formula; symmetry; case; theory; remark; result
MgTiPdIn intermetallic; P4mm; -; r2SCAN; -; mean spins with what they induce (Ti) 1.02 μB
YThPd6; P4/mmm; -; r2SCAN; -; "interband ε2 (0.5 eV) 7.7; interband ε2 (0.75 eV) 3.8; interband ε2 (1 eV) 1.7; interband ε2 (1.25 eV) 0.76; interband ε2 (1.5 eV) 1.8; interband ε2 (2 eV) 24"
Zr2Cu2Al intermetallic; Cmmm; -; r2SCAN; -; "field gradient Vzz (Zr) -2.16 ×10²¹ V/m²; field gradient's asymmetry (Zr) 0.58; quadrupole coupling size (Zr) 9.19 MHz; highest NQR line (Zr) 2.61 MHz; field gradient Vzz (Cu) 4.96 ×10²¹ V/m²; field gradient's asymmetry (Cu) 0.23"
amorphous Ta2O5; -; Si on O's site, mean over sites; r2SCAN; "the same calculation in HSE06 failed its lab check; a learned potential made the glass"; "transition level above valence band (+2/+1) 3.37 eV; transition level above valence band (+1/0) 2.96 eV; transition level above valence band (0/-1) 3.56 eV; transition level above valence band (-1/-2) 3.50 eV; transition level above valence band (+2/0) 3.16 eV; transition level above valence band (0/-2) 3.53 eV"
TiN(001) on Mo-ended Mo3Si(001) (A15 structure); -; -; r2SCAN+rVV10; -; "work of separation 2.32 J/m²; work of adhesion (at most twice the metal's surface energy) 2.32 J/m²; contact angle 72 degrees; spacing 1.79 Å"
Zr8CoNi2; I4/mmm; -; r2SCAN; -; "states at the Fermi level per eV per atom of its element (Zr 4d) 0.82; states at the Fermi level per eV per atom of its element (Co 3d) 0.44; states at the Fermi level per eV per atom of its element (Ni 3d) 0.61"
tetragonal ZrO2 (001) on an In2O3 (100) substrate, fit 2; -; -; r2SCAN+rVV10 with HSE06 band edges; -; "valence offset (film less substrate) -0.972 eV; conduction offset (film less substrate) 2.12 eV"
tantalum tungsten selenide TaWSe4; Pm; -; r2SCAN+rVV10; -; "hole mass (at 2° from a) 0.54 m_e; hole mass (along b) 1.3 m_e; hole mass (at 2° from the normal to the ab plane) 5.3 m_e"
francium tungsten fluoride Fr2WF6; I4/mmm; -; r2SCAN+U; -; distance to the next valence band of its spin 0.00 eV
Ca0.5Ba0.5F2; Pnma; disordered solid solution; r2SCAN; The cell didn't keep the structure that is given, since its atoms lie 0.36 Å (rms) from their sites, so its values are those of a distorted form; "mixing energy 39.0 meV/atom; interaction parameter 0.469 eV per shared site; density 4.56 g/cm³; volume above Vegard's law 3.4 %"
GaN–amorphous Mg0.8Si0.2O0.87N0.22 interface; -; -; r2SCAN; a learned potential made the glass; "insulator density 2.821 g/cm³; insulator's optical permittivity 3.033"
SmMgPt; P-62m; -; r2SCAN; -; "mean Bader charge (Sm) 1.46 e; mean Bader charge (Mg) 1.42 e; mean Bader charge (Pt) -2.88 e"
Co2PtNi2 intermetallic; I4/mmm; (110) surface plane, 5.5 Å slab; HSE03; doubtful: it includes the strain energy of another functional's geometry; surface energy 1.4 J/m2
C8H8Br2; P21/c; -; r2SCAN+rVV10; -; "energy above hull 106 meV/atom; cohesive energy 4.69 eV/atom; density 2.19 g/cm³"
Y2CoGa8 intermetallic; P4/mmm; -; r2SCAN; -; magnetic moment 0.0 μB/atom
manganese nickel germanide MnNiGe; P6_3/mmc; parallel spin alignment; LDA (VWN); -; largest spin moment on one atom 2.447 μB
GdISe; Pmmn; -; r2SCAN+rVV10; -; "field gradient Vzz (I) -11.7 ×10²¹ V/m²; field gradient's asymmetry (I) 0.21; quadrupole coupling size (I) 195 MHz; highest NQR line (I) 58.1 MHz"
Sc5Pt4Sn intermetallic; P4/mmm; -; PBEsol; -; density of states within about 0.2 eV of the Fermi level 0.645 states/eV per atom
monoclinic AlNbO4; -; -; r2SCAN; -; "rms displacement at 298 K (Al, a) 0.062 Å; rms displacement at 298 K (Al, b) 0.064 Å; rms displacement at 298 K (Al, c) 0.059 Å; rms displacement at 298 K (Nb, a) 0.055 Å; rms displacement at 298 K (Nb, b) 0.052 Å; rms displacement at 298 K (Nb, c) 0.053 Å"
scandium indium aluminum oxide ScIn2AlO6; R3; at T = 300 K; r2SCAN; -; "lattice thermal conductivity (a) 11 W/(m K); lattice thermal conductivity (b) 11 W/(m K); lattice thermal conductivity (c) 11 W/(m K)"
radium nickel hydride Ra3Ni2H12; P-3m1; -; r2SCAN; -; "field gradient Vzz (Ni) -0.19 ×10²¹ V/m²; field gradient's asymmetry (Ni) 0.00; quadrupole coupling size (Ni) 0.743 MHz; highest NQR line (Ni) 0.372 MHz"
IrP2O7; P-1; at 600 K; r2SCAN; -; "lattice thermal conductivity within one 100 nm grain (a) 3.1 W/(m K); lattice thermal conductivity within one 100 nm grain (b) 2.5 W/(m K); lattice thermal conductivity within one 100 nm grain (c) 2.5 W/(m K)"
Ta2Co3 intermetallic; Fdd2; -; r2SCAN; -; "states at the Fermi level per eV per atom of its element (Ta 5d) 0.66; states at the Fermi level per eV per atom of its element (Co 3d) 0.88"
calcium gold copper germanide Ca2AuCu3Ge4; P-4m2; In_Au, 1 of 4 replaced; HSE06; doubtful: it includes the strain energy of another functional's geometry; substitution energy 0.3 eV
TiCoGe; P-62m; (0001) surface, ending in Co3Ge2 over Ti3Ge and, on the other side, ending in Ti3Ge over Co3Ge2; r2SCAN; -; "mean surface energy 2.36 J/m²; mean tensile surface stress averaged over directions 0.6 N/m"
Cl6Ga2I2Mn; C2/m; -; HSE06; -; calculated band gap 3.8 eV
dipotassium rhodizonate (C3KO3); -; -; r2SCAN + spin-orbit coupling; "The undoped crystal's own electrons and holes change the coefficient by 10 μV/K or more up to 10¹⁸ per cm³ at 900 K, and the second set's often at heavier doping and lower temperature too. Those values hang on the gap, and on giving electrons and holes the same relaxation time. r2SCAN usually makes a gap too narrow. HSE06 gives these bands a gap of 1.79 eV; The holes are so heavy that they may hop rather than move in bands, which the calculation assumes"; undoped Seebeck coefficient (900 K) 14 μV/K
(103)-oriented Co2O5P surface; I4_1/amd; outermost layer O, subsurface O, Co and O; r2SCAN; -; work function 7.3 eV
HILi; Immm; -; HSE06; -; "calculated least direct gap 5.77 eV; calculated band gap with spin-orbit coupling 5.42 eV; calculated least direct gap with spin-orbit coupling 5.50 eV"
ScPdCuSi2; I-4m2; -; r2SCAN; -; "quadrupole coupling size (Pd) 15.2 MHz; highest NQR line (Pd) 4.57 MHz; field gradient Vzz (Cu) 0.82 ×10²¹ V/m²; field gradient's asymmetry (Cu) 0.00; quadrupole coupling size (Cu) 4.36 MHz; highest NQR line (Cu) 2.18 MHz"
barium copper scandium telluride BaCuScTe3; Cmcm; -; r2SCAN+rVV10; -; "quadrupole coupling size (Cu) 1.75 MHz; highest NQR line (Cu) 0.987 MHz; field gradient Vzz (Sc) -0.66 ×10²¹ V/m²; field gradient's asymmetry (Sc) 0.88; quadrupole coupling size (Sc) 3.51 MHz; highest NQR line (Sc) 0.691 MHz"
titanium antimonide Ti10Sb7; P-31m; -; r2SCAN; -; "colour CIELAB (L*) 73; colour CIELAB (a*) 1; colour CIELAB (b*) 6; colour CIELAB (C*) 6"